DFT results

crystal  symmetry  method  result
Mg3Ag3Zn2  Immm, No. 71  r²SCAN  volume of the conventional unit cell (16 atoms) 273.7 Å³
Sc2Pd3Ga  P-3m1, No. 164  r²SCAN  volume of the conventional unit cell 199.0 Å³; number of atoms in the cell 12
InBPSb  Pmm2, No. 25  PET-OMat-S (machine-learned potential)  volume of the conventional unit cell 171.6 Å³; number of atoms in the cell 8
Pd5Se4  C2/m, No. 12  r²SCAN  volume of the conventional unit cell 329.6 Å³; number of formula units Z 2
HfZrSe4  I-4m2  PBEsol  volume of the conventional unit cell (12 atoms) 303.6 Å³; volume per atom 25.30 Å³
SrCaPt2Cd  Imm2, No. 44  SevenNet-0 (machine-learned potential)  volume of the conventional unit cell 242.7 Å³; number of formula units Z 2
Ba2AuP  R3m, No. 160  r²SCAN  volume of the conventional unit cell (hexagonal axes, 12 atoms) 441.3 Å³; volume per atom 36.78 Å³
TiNbMn4  P-3m1, No. 164  PBEsol  volume of the conventional unit cell (Z = 2) 149.4 Å³
Mg8Pt4Pd2LiZn  P2/m, No. 10  r²SCAN  volume of the conventional unit cell 253.6 Å³; number of formula units Z 1; volume per atom 15.85 Å³
PdFe2Co  P-6m2, No. 187  PET-OMat-S (machine-learned potential)  volume of the conventional unit cell 50.42 Å³; number of atoms in the cell 4
Pd3Cu2Sb  P2/m  PET-OMAD-S (machine-learned potential)  volume of the conventional unit cell 87.00 Å³; number of atoms in the cell 6
ScGeSe  P4/nmm, No. 129  r2SCAN+rVV10  volume of the conventional unit cell (Z = 2) 116.3 Å³
Nb3W6Ta2Mo  Immm, No. 71  r²SCAN  volume of the conventional unit cell 397.9 Å³; number of formula units Z 2
LaAl  P63/mmc  MACE-MPA-0 (machine-learned potential)  volume of the conventional unit cell (8 atoms) 208.0 Å³
Ta5WV4  P4/mmm, No. 123  HISS  volume of the conventional unit cell (Z = 1) 158.6 Å³
Rh4Ni  I4/m  r²SCAN  volume of the conventional unit cell 131.4 Å³; number of formula units Z 2
ZrPtAl  P-62m, No. 189  PET-OMAD-S (machine-learned potential)  volume of the conventional unit cell 157.0 Å³; number of formula units Z 3; volume per atom 17.45 Å³
YZrNi8B2  P6/mmm, No. 191  r²SCAN  volume of the conventional unit cell 141.8 Å³; number of atoms in the cell 12
zinc-blende magnesium telluride  -  rev-vdW-DF2  volume of the conventional unit cell 271.6 Å³; number of formula units Z 4
Cs2Rh2PtGe3  Cmcm, No. 63  PBEsol  volume of the conventional unit cell 808.0 Å³; number of formula units Z 4; volume per atom 25.25 Å³
ScBi2AlO6  R3, No. 146  SevenNet-l3i5 (machine-learned potential)  volume of the conventional unit cell (hexagonal axes) 379.6 Å³; number of formula units Z 3
BiMoSbSe5  P1, No. 1  r2SCAN+rVV10  volume of the conventional unit cell (80 atoms) 2178 Å³
Sc2CuInO5  P3m1, No. 156  r²SCAN  volume of the conventional unit cell (Z = 1) 112.3 Å³
La3Ag2NiSn3  P-62m, No. 189  r²SCAN  volume of the conventional unit cell (9 atoms) 223.7 Å³; volume per atom 24.86 Å³
Cu3TiTa3O11  C2/c, No. 15  r2SCAN+U  volume of the conventional unit cell 829.4 Å³; number of atoms in the cell 72; volume per atom 11.52 Å³
KSn3As3  Pnma, No. 62  r2SCAN+rVV10  volume of the conventional unit cell (28 atoms) 810.9 Å³; volume per atom 28.96 Å³
TiAg2  P4/nmm  PBEsol  volume of the conventional unit cell (Z = 2) 99.57 Å³
NiMoCl6  R-3, No. 148  vdW-DF2  volume of the conventional unit cell (hexagonal axes) 551.2 Å³; number of atoms in the cell 24; volume per atom 22.97 Å³
Sr2BiNbSe6  P4/mmm, No. 123  PBE  volume of the conventional unit cell (10 atoms) 305.1 Å³; volume per atom 30.51 Å³
Y4RuGa12  Im-3m, No. 229  r²SCAN  volume of the conventional unit cell 629.3 Å³; number of atoms in the cell 34
ZnSc2S4  Fd-3m, No. 227  HSE06  volume of the conventional unit cell 1160 Å³; number of formula units Z 8
Cu(O2)2  Pnnm, No. 58  r2SCAN+U+rVV10  volume of the conventional unit cell (10 atoms) 96.90 Å³; volume per atom 9.690 Å³